Simulation summary

formula, symmetry, system, method, remark, result
BiPtCa, Pnma, -, DFT (r2SCAN), -, second-order elastic constant C44 33.0 GPa; second-order elastic constant C55 29.8 GPa; second-order elastic constant C66 23.2 GPa
C6H12K2MnN8O16, P-1, -, r2SCAN+SOC, -, anisotropy constant K 0.015 MJ/m³; MAE 0.044 meV per magnetic atom; μ₀M_spin 0.13 T
InKCl2F2, P4/mmm, -, r2SCAN shifted to the HSE06 gap, -, refractive index in the long-wavelength limit 1.57; high-frequency dielectric constant ε_∞ 2.46; n at 589 nm 1.59; birefringence Δn at long wavelengths 0.106; birefringence Δn at 589 nm 0.117; Abbe number (ν_d) 45
Sn2IrSc, Cmcm, -, DFT (r2SCAN), -, V_zz(Sc) 4.46 ×10²¹ V/m²; electric field gradient asymmetry η at the scandium nucleus 0.87; magnitude of the Sc quadrupole coupling constant 23.7 MHz; highest NQR transition frequency for Sc 4.67 MHz; V_zz(Sn) 12.6 ×10²¹ V/m²; electric field gradient asymmetry η at the tin nucleus 0.22
MnCsHP3O10, C2, "(100) slab, outermost layer a half-occupied layer of O, subsurface P, O, a half-occupied layer of O and O", r2SCAN+U, -, perpendicular relaxation of the outermost oxygen atoms away from the slab's central plane 0.02 Å
Al3Ga3As2Sb4, P3m1, -, DFT (r2SCAN), -, V/N 27.2 Å3/atom
Ga2RhLa2, C2/m, -, DFT (r2SCAN), "metallic, and in good metals electrons carry most of the heat", bulk/shear modulus ratio 3.01; longitudinal speed of sound 3.66 km/s; speed of sound (transverse waves) 1.76 km/s; mean acoustic wave velocity 1.98 km/s; Debye temperature θ_D 202 K; minimum phonon thermal conductivity 0.47 W/mK
Co3ZrB2, P6/mmm, "neutral Zr monovacancy, Zr-rich", DFT (r2SCAN), "Another defect let the crystal relax to a form that is 6 meV per atom lower, so the crystal may be unstable, though in a metal so small a gain may come from the sampling of k-points", formation energy before geometry optimization 5.14 eV